DFT-r2SCAN predicts that Rh5Pt7 (P-1) has an average Bader volume of Rh of 13.5 Å3 and an average Bader volume of Pt of 15.6 Å3.
r2SCAN+U gives Li2V3Si3O10 (C2/c) an average Bader volume of Li of 3.4 Å3, an average Bader volume of V of 10.7 Å3, an average Bader volume of Si of 2.8 Å3 and an average Bader volume of O of 14.8 Å3.
DFT-r2SCAN gives Ba4YPt3O12 (C2/m) an average Bader volume of Ba of 23.5 Å3, an average Bader volume of Y of 11.7 Å3, an average Bader volume of Pt of 12.2 Å3 and an average Bader volume of O of 13.3 Å3.
DFT-r2SCAN predicts that La₈Ge₅Sb (I-4) has an average Bader volume of La of 25.1 Å3, an average Bader volume of Ge of 36.0 Å3 and an average Bader volume of Sb of 41.0 Å3.
DFT-r2SCAN gives Na3RuH7 (P42/mnm) an average Bader volume of Na of 9.6 Å3, an average Bader volume of Ru of 17.2 Å3 and an average Bader volume of H of 10.2 Å3.
r2SCAN+rVV10 predicts that Rb2Li2ThS4 (C2/m) has an average Bader volume of Rb of 28.2 Å3, an average Bader volume of Li of 3.5 Å3, an average Bader volume of Th of 20.8 Å3 and an average Bader volume of S of 35.5 Å3.
DFT-r2SCAN gives AlMgSr₂ (Fm-3m) an average Bader volume of Sr of 23.2 Å3, an average Bader volume of Mg of 36.0 Å3 and an average Bader volume of Al of 50.6 Å3.
DFT-r2SCAN gives GaCu₃ (I4/mmm) an average Bader volume of Cu of 11.9 Å3 and an average Bader volume of Ga of 12.8 Å3.